## FeMn (#164)
PBEsol+DMFT results
electronic specific heat coefficient Cel/T: 9.532 mJ/(mol K²)

## Co8HfMg3 (#156)
PBEsol+DMFT results
electronic specific heat coefficient Cel/T: 55.33 mJ/(mol K²)